{"formula": "OsCuKCl6", "sg": "C2", "xc": "r2SCAN+rVV10", "saturation magnetic polarisation Js [T]": 0.10}
{"formula": "Hf2SiGeO8", "sg": "C222", "xc": "r²SCAN", "mean atomic volume [Å³ per atom]": 11.7}
{"formula": "VCeLi2O4", "sg": "I-4m2", "xc": "r2SCAN+U", "energy above the convex hull [meV atom⁻¹]": 126, "calculated density [g/cm3]": 5.06}
{"formula": "CSe2", "sg": "P42/mnm", "case": "at 2 GPa, initial structure P41212", "xc": "DFT-LDA", "mean atomic volume [Å³ per atom]": 24.1}
{"formula": "Rh2Cr", "sg": "Cmcm", "xc": "r²SCAN", "mean atoms-in-molecules (AIM) basin volume for Cr [Å³]": 10.0, "mean atoms-in-molecules (AIM) basin volume for Rh [Å³]": 15.3}
{"formula": "La(CO3)F", "sg": "P-62m", "xc": "GW (G0W0@r2SCAN)", "calculated Eg [eV]": 8.31}
{"formula": "Pu2AgS4", "sg": "Fd-3m", "xc": "r2SCAN+rVV10", "real part of the dielectric function at 633 nm": 7.4, "ε2 at 633 nm": 3.6}
{"formula": "Sn3InMg4", "sg": "Pmmm", "xc": "r²SCAN", "R(450 nm) [%]": 74, "R(550 nm) [%]": 79, "R(633 nm) [%]": 73, "R(650 nm) [%]": 69}
{"formula": "CoSiF6", "sg": "R-3", "xc": "r2SCAN+U and HSE06", "static dielectric constant": 4.9}
{"formula": "Hg3Se2S", "sg": "Cc", "xc": "r2SCAN+rVV10", "elastic stiffness constant C11 [GPa]": 77.6, "elastic stiffness constant C12 [GPa]": 46.8, "elastic stiffness constant C13 [GPa]": 42.8, "elastic stiffness constant C22 [GPa]": 77.3, "elastic stiffness constant C23 [GPa]": 43.0, "elastic stiffness constant C33 [GPa]": 82.2}
{"formula": "SnHgRb2Te4", "sg": "I-42m", "case": "at a temperature of 300 K", "xc": "r2SCAN+rVV10", "100 × F_cubic/F_harmonic at classical thermal displacements": 24, "four-phonon share of heat-carrying phonon scattering in per cent": 12, "tunnelling contribution as a percentage of thermal conductivity": 11}
{"formula": "CuLaBaO4", "sg": "I4mm", "xc": "r²SCAN", "rigidity modulus [GPa]": 63.4, "Young's modulus [GPa]": 163, "Poisson's coefficient ν": 0.28, "calculated density [g/cm3]": 6.82, "B [GPa]": 123, "universal elastic anisotropy index": 0.34}
{"formula": "P21/c As2S3(010) on R3m CsGeI3(11-20)", "xc": "r2SCAN+rVV10", "work per unit area to separate the interface into two free surfaces [J/m^2]": 0.180, "shortest interfacial contact distance [Å]": 3.53, "interface dipole potential step ΔV [eV]": 0.0926}
{"formula": "MgRuSbO6", "sg": "P42nm", "case": "at 300 K", "xc": "r²SCAN", "frequency at 50% cumulative lattice thermal conductivity for 100 nm grains [cm⁻¹]": 111, "frequency at 90% cumulative lattice thermal conductivity for 100 nm grains [cm⁻¹]": 252}
{"formula": "AlNbO4", "sg": "F-43m", "xc": "GGA-PBEsol", "softest optical mode frequency at q = 0 (negative if unstable) [cm⁻¹]": 50.78, "mean clamped-ion dielectric constant": 2.318, "isotropically averaged refractive index n(λ → ∞)": 1.523, "optical anisotropy Δn (ne − no)": 0.000}
{"formula": "Mn5Fe2", "sg": "Immm", "xc": "PBEsol+DMFT", "largest persistent d-electron local moment in the paramagnet [μB]": 0.665, "largest unscreened (instantaneous) d-shell local moment [μB]": 2.143, "effective mass enhancement": 1.834}
{"formula": "Sr3Zn4Ge4", "sg": "Immm", "case": "(114) surface, ending in Ge over Ge and SrZn", "xc": "r²SCAN", "surface energy γ [J/m^2]": 0.79}
{"formula": "V2YLaO8", "sg": "I-4m2", "case": "at 9 GPa", "xc": "r²SCAN", "softest optical mode frequency at q = 0 (negative if unstable) [cm⁻¹]": -67.24, "mean clamped-ion dielectric constant": 4.071, "isotropically averaged refractive index n(λ → ∞)": 2.018, "optical anisotropy Δn (ne − no)": 0.180}
{"formula": "FeCuBr4", "sg": "I-4", "xc": "r2SCAN+U+rVV10", "Cu 3d electron count per atom (filled states)": 9.8, "normalized first moment of the occupied Cu 3d projected density of states about the VBM [eV]": -0.80, "Fe 3d electron count per atom (filled states)": 6.0, "normalized first moment of the occupied Fe 3d projected density of states about the VBM [eV]": -6.14, "Br 4p electron count per atom (filled states)": 5.5, "normalized first moment of the occupied Br 4p projected density of states about the VBM [eV]": -2.89}
{"formula": "Np3TlCs4O12", "sg": "Im-3m", "xc": "r²SCAN", "mean atomic volume [Å³ per atom]": 18.1}
{"formula": "Tl2SiS3", "sg": "P-1", "case": "at a temperature of 300 K", "xc": "r2SCAN+rVV10", "phonon thermal conductivity along the a axis [W/(m·K)]": 0.44, "κL,b [W/(m·K)]": 0.45, "lattice part of the thermal conductivity along c [W/(m·K)]": 0.50}
{"formula": "WSm6O12", "sg": "R-3", "xc": "r2SCAN with the gap of HSE06, with independent particles", "k_film(193 nm)": 0.50, "refractive index n of the film at 193 nm": 2.13}
{"formula": "K5BrO6", "sg": "C2/m", "xc": "HSE", "calculated smallest direct gap [eV]": 2.56, "calculated band gap in the presence of spin-orbit coupling [eV]": 2.50}
{"formula": "amorphous Fe63P15Ta14Nb8", "xc": "r²SCAN", "remark": "a learned potential made the glass", "mass density (ρ) [g/cm3]": 9.205, "average coordination number Z": 12.375, "average bond length [Å]": 2.658, "formation energy [eV atom⁻¹]": -0.109}